monoclinic Ag7Zn3 [C2/m, No. 12]; r2SCAN; maximum ρλ over the transport axes: 10.6 ×10⁻¹⁶ Ω m²
spinel magnesium cobaltite, temperature: 300, mass of: Co, mass: 27.0; Boltzmann equation in r2SCAN, with Co's mass set to 27; wave-like tunneling fraction of the lattice thermal conductivity at 300 K from the Boltzmann transport equation in r2SCAN with the mass of one element altered: 2.19 %; relative weight of four-phonon processes in the scattering of heat-conducting phonons at 300 K after changing the mass of one atomic species (r2SCAN Boltzmann transport): 2.2 %; phonon MFP at 50% κ_L accumulation at 300 K from the r2SCAN BTE with the atomic mass of one element modified: 137.4 nm; lattice thermal conductivity along the a axis at 300 K from the Boltzmann transport equation in r2SCAN with the atomic mass of one element changed: 60.62 W/m-K; b-axis lattice thermal conductivity at 300 K (BTE, r2SCAN) with the atomic mass of one element changed: 60.62 W/m-K; r²SCAN Boltzmann transport lattice thermal conductivity κ_lat along c at 300 K with an artificial mass for one element: 60.62 W/m-K
cubic Nb6FeIr [Pm-3, No. 200]; r2SCAN; shear modulus G: 90.0 GPa; tensile modulus: 235 GPa; negative ratio of transverse to axial strain: 0.31; ρ_calc: 9.92 g/cm^3; B: 204 GPa; universal anisotropy index (5G_V/G_R + K_V/K_R − 6): 0.65
cubic TiRuAl2 [Fm-3m, No. 225]; r2SCAN; formation energy from the elements: -0.5 eV atom⁻¹
orthorhombic VMnB3 [Cmcm, No. 63]; r2SCAN + spin-orbit coupling; magnetocrystalline anisotropy coefficient: 0.40 MJ/m³; magnetic anisotropy energy (MAE): 0.10 meV per magnetic atom
Sn4C2AsSe [P-6m2]; PBEsol; formation energy from the elements: 0.6 eV atom⁻¹
orthorhombic CuGaSeS [I212121, No. 24], V_Se center; DD-RSH-CAM; (+2/0) thermodynamic transition level above the valence band edge: 0.49 eV; (+2/0) thermodynamic transition level below the conduction band edge: 1.81 eV
Cmcm Nb2B3(010) on P63mc AlN(11-20), fit 2; r2SCAN+rVV10 with HSE06 band edges (remark: this method failed a lab check: a barrier's change between two metals on one substrate); barrier height Φ_Bn: 2.44 eV; barrier height Φ_Bp: 3.21 eV
triclinic As2Te3O11 [P-1, No. 2], temperature: 300 K; r2SCAN+rVV10; phonon frequency below which 50% of the heat is carried for a grain size of 100 nm: 47 cm^-1; phonon frequency below which 90% of the heat is carried for a grain size of 100 nm: 200 cm^-1
tetragonal Cu2GaBSe4 [I-4, No. 82]; r2SCAN; high-frequency dielectric constant: 9.01; ionic part of the relative permittivity: 1.92; index of refraction (n): 3.00; birefringence δ: 0.013; sub-gap reflectivity R: 0.250; clamped-ion polarisability: 26.8 Å³ per formula unit
Pt7InSi2 [I4/mmm]; r2SCAN; shortest Pt–Si bond length: 2.42 Å; shortest Pt–In bond length: 2.82 Å
rhombohedral MgPtSc2O6 [R-3, No. 148], temperature: 300 K; r2SCAN; κ_lat: 13 W/m-K; lattice thermal conductivity without isotope scattering: 13 W/m-K; lattice thermal conductivity at a grain size of 100 nm: 7.9 W/m-K; lattice component of thermal diffusivity: 4.8 mm²/s; constant-volume heat capacity: 2.71 MJ/(m³ K); anharmonic phonon line width in % of frequency (heat-capacity-weighted average): 1.4